Calculated properties

Na3Se4V in Immm by MACE-MPA-0 (machine-learned potential) => unit cell volume 1271 Å³, number of formula units Z 4
rocksalt strontium selenide by r2SCAN+D3(BJ) => unit cell volume 242.5 Å³, number of formula units Z 4, volume per atom 30.32 Å³
Sn2SiGeO8 in Immm by DFT-PBE => unit cell volume 260.1 Å³, number of formula units Z 2
GaIn2BN4 in Pm by DFT-PBEsol => unit cell volume (8 atoms) 92.77 Å³
Mg2Cu2GaAl in Ama2 by DFT-r2SCAN => unit cell volume 367.0 Å³, number of formula units Z 4, volume per atom 15.29 Å³
GaLaSe2 in P21/m by DFT (LDA) => unit cell volume (Z = 2) 188.9 Å³
Te4V3 in C2/m by r2SCAN+rVV10 => unit cell volume 334.0 Å³, number of atoms in the cell 14, volume per atom 23.86 Å³
cyclododecasulfur (sulfur) by r2SCAN+D3(BJ) => unit cell volume (24 atoms) 614.0 Å³
SrPbSnF6 in P4/nmm by r2SCAN+rVV10 => unit cell volume (18 atoms) 283.7 Å³, volume per atom 15.76 Å³
C2MoSiW2 in Cm by rev-vdW-DF2 => unit cell volume 143.8 Å³, number of formula units Z 2
BaCu2Pt3 in P6/mmm by DFT-HSE06 => unit cell volume 109.0 Å³, number of atoms in the cell 6, volume per atom 18.16 Å³
AlAuGeSe4 in C2 by DFT-HSE06 => unit cell volume (Z = 2) 350.0 Å³
cobalt (Co) in Fd-3m by DFT-PBE => unit cell volume (24 atoms) 275.9 Å³, volume per atom 11.50 Å³
Ti2Ta5W in C2 by SevenNet-l3i5 (machine-learned potential) => unit cell volume (Z = 2) 283.1 Å³, volume per atom 17.69 Å³
Ag5GeTe6 in C2/m by r2SCAN+rVV10 => unit cell volume 587.0 Å³, number of formula units Z 2
hcp Ag in P63/mmc by DFT-r2SCAN => unit cell volume 34.74 Å³, number of atoms in the cell 2, volume per atom 17.37 Å³